SevenNet-l3i5 (machine-learned potential) predicts that Hf2NbTiO8 in Pmm2 has a conventional cell volume (12 atoms) of 132.7 Å³.

r2SCAN+rVV10 predicts that GeV2Se5 in P-1 has a conventional cell volume of 694.1 Å³ and a number of atoms in the cell of 32.

DFT-HSE06 gives MgGeO3 in R-3c a volume of the unit cell (hexagonal axes, Z = 6) of 281.4 Å³.

MACE-MPA-0 (machine-learned potential) predicts that Cu2CdSnS4 in P1 has a volume of the conventional unit cell of 351.4 Å³, a number of atoms in the cell of 16 and a volume per atom of 21.97 Å³.

MACE-MPA-0 (machine-learned potential) predicts that MnSnF6 in P-1 has a conventional cell volume of 133.1 Å³ and a number of formula units Z of 1.

DFT-PBE predicts that CaTm2O4 in Fd-3m has a unit cell volume (Z = 8) of 862.4 Å³.

DFT-r2SCAN gives InCu2PSe4 in I-42m a unit cell volume of 382.4 Å³ and a number of formula units Z of 2.

DFT-r2SCAN gives Ba2LaReO6 in P-1 a unit cell volume (Z = 1) of 158.5 Å³.

optB86b-vdW gives CaMg4Sb2Te2 in R-3m a cell volume (hexagonal axes, 27 atoms) of 741.1 Å³.

PBE+U gives Sr2GdAu8Sn3 in Pnnm a volume of the unit cell (28 atoms) of 660.8 Å³ and a volume per atom of 23.60 Å³.

r2SCAN+rVV10 gives Zn3(PO4)2 in P1 a unit cell volume of 142.0 Å³, a number of formula units Z of 1 and a volume per atom of 10.92 Å³.

MACE-MPA-0+D3(BJ) (machine-learned potential) gives ordered SnS0.4Se1.6 in C2/m a unit cell volume of 748.7 Å³ and a number of atoms in the cell of 30.

DFT-HSE06 predicts that CsKTeBr4I2 in I-4m2 has a volume of the conventional unit cell (Z = 2) of 731.7 Å³.

r2SCAN+rVV10 predicts that Mg5Pt5Sb in P3m1 has a cell volume (11 atoms) of 184.2 Å³.

r2SCAN+rVV10 predicts that BaAl2TeBr6 in P1 has a cell volume (10 atoms) of 347.5 Å³ and a volume per atom of 34.75 Å³.

DFT-r2SCAN predicts that umangite (Cu3Se2) has a cell volume V of 173.5 Å³, a number of atoms in the cell of 10 and a volume per atom of 17.35 Å³.

DFT-r2SCAN gives Cs2ZnSn in Pmma a cell volume (8 atoms) of 433.6 Å³.

r2SCAN+U predicts that Rb2AgFeCl6 in Fm-3m has a volume of the conventional unit cell of 1046 Å³ and a number of atoms in the cell of 40.

DFT-r2SCAN gives Na3Li3Nb2F12 in Ia-3d a volume of the conventional unit cell of 1987 Å³ and a number of formula units Z of 8.

DFT-r2SCAN gives YZnSb in P63/mmc a unit-cell volume (12 atoms) of 277.5 Å³.

r2SCANh predicts that Sr2HfZrSe2S4 in P21/m has a volume of the conventional unit cell of 482.4 Å³ and a number of formula units Z of 2.

DFT-r2SCAN predicts that Chevrel MgMo6S8 has a unit cell volume (hexagonal axes) of 819.9 Å³ and a number of atoms in the cell of 45.

DFT-r2SCAN gives Ti5ON3 in R3m a unit cell volume (hexagonal axes, 108 atoms) of 1128 Å³.

r2SCAN+U gives Co2(AsO4)Cl in I41/amd a unit-cell volume (32 atoms) of 444.8 Å³.